Task: estimate the r²SCAN result for Pb2Cd3(SeO3)4I2 (P2/c, No. 13).
Answer: hole mass along the b-axis 2.0 m₀, hole effective mass at 3° from the a* axis 6.1 m₀ and effective hole mass along a direction tilted 3° from the c axis 16 m₀

Q: What does r2SCAN+U give for CoGaCr2O6 (R3, No. 146)?
A: The hole effective mass mh* in the (001) plane is 7.3 m₀ and the hole eff. mass (c direction) is 5.5 m₀.

Task: estimate the r²SCAN result for Ca2Al3O6F (P-1, No. 2).
Answer: effective mass of holes at 7° to the b-axis 9.0 m₀, hole effective mass mh* at 10° from the (001) normal 13 m₀ and effective hole mass along a direction 12° from the a axis 24 m₀

Q: What does r2SCAN+rVV10 give for C15H13NiS4 (P-1, No. 2)?
A: The effective hole mass 17° away from the [111] direction is 7.6 m₀ and the effective hole mass 10° away from the [1−11] direction is 14 m₀.

Task: estimate the r²SCAN result for LaCuTeS (P21/c, No. 14).
Answer: hole effective mass mh* at 15° from the (001) normal 0.49 m₀, hole mass along the b-axis 0.62 m₀ and effective hole mass along a direction 15° from the a axis 0.96 m₀

Q: What does r2SCAN+rVV10 give for C16H6S6 (C2/c, No. 15)?
A: The hole mass along the b-axis is 1.2 m₀ and the effective hole mass along a direction 2° from the a axis is 1.8 m₀.

Q: What does r2SCAN+rVV10 give for Na3Dy2YTe6 (C2/m, No. 12)?
A: The hole mass along the b-axis is 0.37 m₀, the hole mass along the a-axis is 0.37 m₀ and the hole effective mass mh* normal to the (001) plane is 2.4 m₀.

Q: What does r²SCAN give for Na3Cd2NpS6 (C2/m, No. 12)?
A: The hole mass along the a-axis is 2.6 m₀, the hole mass along the b-axis is 2.8 m₀ and the hole effective mass mh* normal to the (001) plane is 27 m₀.

Task: estimate the r²SCAN result for RaInIO6 (P312, No. 149).
Answer: hole effective mass mh* in the (001) plane 7.1 m₀ and hole eff. mass (c direction) 4.6 m₀

Task: estimate the r2SCAN+U result for Ca2NiF6 (P42/mnm, No. 136).
Answer: hole effective mass mh* in the (001) plane 24 m₀

Q: What does r2SCAN+rVV10 give for C9H17NO4 (P21, No. 4)?
A: The hole mass along the b-axis is 4.8 m₀, the hole effective mass mh* at 17° from the (001) normal is 6.2 m₀ and the effective hole mass along a direction 17° from the a axis is 22 m₀.

Q: What does r²SCAN give for Ba2LaOsO6 (C2/m, No. 12)?
A: The hole effective mass at 2° from the a* axis is 1.7 m₀, the effective hole mass along a direction tilted 2° from the c axis is 3.5 m₀ and the hole mass along the b-axis is 3.6 m₀.

Q: What does r²SCAN give for AlVO4 (C2221, No. 20)?
A: The hole eff. mass (c direction) is 2.0 m₀, the hole mass along the b-axis is 2.2 m₀ and the hole mass along the a-axis is 2.2 m₀.

Task: estimate the r²SCAN result for BaBe2(AsO4)2 (P-3m1).
Answer: hole effective mass mh* in the (001) plane 1.2 m₀

Task: estimate the r2SCAN+rVV10 result for Cs2SrU3Se8 (R3m, No. 160).
Answer: hole effective mass mh* in the (001) plane 6.5 m₀

Q: What does r²SCAN give for AcCdIO6 (P312, No. 149)?
A: The hole effective mass mh* in the (001) plane is 6.5 m₀ and the hole eff. mass (c direction) is 5.8 m₀.

Q: What does r²SCAN give for Cs2NaAu3(CN)6 (P63/mmc, No. 194)?
A: The hole effective mass mh* in the (001) plane is 1.0 m₀.

Task: estimate the r2SCAN+U result for Mn2NbO3(PO4) (Cm, No. 8).
Answer: [10−1] hole mass 2.1 m₀, hole mass along the b-axis 6.7 m₀ and effective hole mass 14° away from the [101] direction 13 m₀

Q: What does r2SCAN+U give for Li5Mn3O8 (P1, No. 1)?
A: The effective hole mass along a direction tilted 17° from the c axis is 1.2 m₀, the effective hole mass 20° away from the [110] direction is 3.6 m₀ and the [1−10] hole mass is 40 m₀.

Q: What does r²SCAN give for KGdTe2O8 (Cmcm)?
A: The hole mass along the a-axis is 1.3 m₀, the hole mass along the b-axis is 2.4 m₀ and the hole eff. mass (c direction) is 8.8 m₀.

Q: What does r²SCAN give for CaMg7Si8O24 (P1, No. 1)?
A: The effective hole mass along a direction 3° from the a axis is 3.9 m₀ and the effective mass of holes at 3° to the b-axis is 36 m₀.

Q: What does r2SCAN+rVV10 give for Cs2ThS3 (C2/m, No. 12)?
A: The effective hole mass along a direction 14° from the a axis is 0.96 m₀, the hole mass along the b-axis is 1.6 m₀ and the hole effective mass mh* at 14° from the (001) normal is 5.1 m₀.

Task: estimate the r²SCAN result for LaPdIrO6 (P-31c, No. 163).
Answer: hole effective mass mh* in the (001) plane 8.7 m₀

Task: estimate the r2SCAN+rVV10 result for RbPbSmBr6 (P-31c).
Answer: hole effective mass mh* in the (001) plane 9.5 m₀ and hole eff. mass (c direction) 8.9 m₀